| compound | symmetry | system | theory | remark | result | experimental value |
|---|---|---|---|---|---|---|
| (10-11) Rb<sub>2</sub>Cd<sub>2</sub>Si<sub>2</sub>O<sub>7</sub> surface | P-31m | - | r2SCAN+rVV10 | - | surface energy 0.86 J/m2 | - |
| Cs2PtI6 | Fm-3m | electrons | HSE06 + spin-orbit coupling | - | highest power factor over relaxation time (300 K) 7.3 ×10¹⁰ W/(m K² s); highest power factor over relaxation time (600 K) 19 ×10¹⁰ W/(m K² s); highest power factor over relaxation time (900 K) 30 ×10¹⁰ W/(m K² s) | - |
| NbCu<sub>3</sub> | P4/nmm | at the lattice parameters of NbAu<sub>3</sub> | HSE06 hybrid DFT | - | density of states within about 0.2 eV of the Fermi level 0.505 states/eV per atom | - |
| GaSb3(PO4)6 | R3 | - | HSE06 hybrid DFT | - | calculated least direct gap 4.94 eV; calculated band gap with spin-orbit coupling 4.90 eV; calculated least direct gap with spin-orbit coupling 4.94 eV | - |
| ZrFe4Au | F-43m | - | r2SCAN meta-GGA | - | states at the Fermi level 0.35 per eV per atom | - |
| YPd<sub>2</sub>Sn | Fm-3m | under 10 GPa | HSE06 hybrid DFT | without LO-TO splitting | highest zone-center phonon frequency 195 cm-1 | - |
| Rb3PaPu2Se6 | C2/m | - | r2SCAN+rVV10 | - | formation energy -1.76 eV/atom | - |
| Mg<sub>4</sub>NiPt<sub>5</sub> | P4/mmm | - | r2SCAN + spin-orbit coupling | - | orbital moments (spins along a, Ni) 0.068 μB | - |
| SrBON | P2<sub>1</sub>/c | - | r2SCAN meta-GGA | - | static dielectric constant 10.2 | - |
| Nd<sub>2</sub>W<sub>3</sub>O<sub>12</sub> | C2/c | - | HSE06 hybrid DFT | - | formation energy -2.66 eV/atom | formation enthalpy = -4580.6 kJ/mol |
| Ti<sub>3</sub>Si<sub>2</sub>N<sub>6</sub> | P-3m1 | - | r2SCAN meta-GGA | - | least plasma energy over polarisations 0.12 eV; ratio of the second-greatest to the greatest of the three principal plasma energies 1; plasmonic quality −ε1/ε2 at 555 nm 0.00 | - |
| Mg<sub>2</sub>InSbO<sub>6</sub> | R3 | +2% [0001] uniaxial strain | LAK | - | onset of strong absorption (10 per μm) 4.252 eV; reflectance at 589 nm 9.684 %; refractive index at 589 nm 1.904; extinction coefficient at 589 nm 0.000; refractive index at 193 nm 2.052; extinction coefficient at 193 nm 0.485 | - |
| LiCoBr<sub>3</sub> | Ama2 | - | HSE06 hybrid DFT | - | calculated band gap 3.91 eV | - |
| Bi2FeSnO6 | P21/c | - | r2SCAN+U and HSE06 | - | static dielectric constant 86.0 | - |
| C<sub>10</sub>H<sub>16</sub>Br<sub>2</sub>N<sub>2</sub>O<sub>2</sub>S | P-1 | - | r2SCAN+rVV10 | - | mean Bader basin volume (C) 7.7 Å³; mean Bader basin volume (H) 5.7 Å³; mean Bader basin volume (O) 17.4 Å³; mean Bader basin volume (N) 10.7 Å³; mean Bader basin volume (S) 18.0 Å³; mean Bader basin volume (Br) 39.6 Å³ | - |
| BeAsH | Pmc2<sub>1</sub> | - | r2SCAN shifted to the HSE06 gap | - | calculated onset above band gap 1.34 eV; onset of direct absorption at 10 per μm 3.32 eV; direct absorption at 589 nm 0.80 per μm; efficiency of an ideal solar cell 0.5 μm thick by direct absorption 6.3 % | - |
| HfO<sub>2</sub> | Pca2<sub>1</sub> | substitutional Al impurity at the Hf site next to a substitutional Ta impurity at the Hf site | HSE06 hybrid DFT | some electrons of Al_Hf–Ta_Hf(-6) may be the host's own; Al_Hf–Ta_Hf(-6) may not be converged; some electrons of Ta_Hf(-5) may be the host's own; Ta_Hf(-5) may not be converged | binding energy (positive if they attract) (Al_Hf(-1) + Ta_Hf(-5) → Al_Hf–Ta_Hf(-6)) -0.31 eV | - |
| Mg<sub>4</sub>Cu<sub>5</sub>Zn | P4/mmm | - | r2SCAN meta-GGA | - | formation energy -0.07 eV/atom | - |
| Y<sub>2</sub>Mg<sub>3</sub>Rh<sub>2</sub> | C2/m | - | r2SCAN meta-GGA | - | interband ε2 (0.5 eV) 82; interband ε2 (0.75 eV) 51; interband ε2 (1 eV) 29; interband ε2 (1.25 eV) 22; interband ε2 (1.5 eV) 19; interband ε2 (2 eV) 15 | - |
| Ag<sub>2</sub>TeS | P1 | - | r2SCAN+rVV10 | - | electron density of states mass 0.69 m_e; effective density of conduction states at 300 K 1.5e+19 per cm³; distance to the next conduction band 0.57 eV; hole mass 1.1 m_e; hole density of states mass 2.2 m_e; effective density of valence states at 300 K 8.4e+19 per cm³ | - |
| face-centered cubic Pb (110)/cubic CoCr<sub>2</sub>O<sub>4</sub> (110) interface | - | - | r2SCAN+rVV10 | this method failed a lab check: work of separation | work of separation 1.20 J/m² | - |
| Cs3Tb2US6 | C2/m | - | r2SCAN+rVV10 | 4f levels left out | calculated band gap 0.00 eV | - |
| Ca2PtZn2 | C2/m | - | r2SCAN meta-GGA | - | elastic constant (C44) 23.7 GPa; elastic constant (C55) 18.4 GPa; elastic constant (C66) 22.1 GPa; elastic constant (C15) -7.4 GPa; elastic constant (C25) 6.9 GPa; elastic constant (C35) -5.3 GPa | - |
| fingerite (Cu<sub>11</sub>V<sub>6</sub>O<sub>26</sub>) | - | - | r2SCAN+U, Reuss's bound at 300 K | - | Reuss bulk modulus at 300 K by r2SCAN+U 68.7 GPa | - |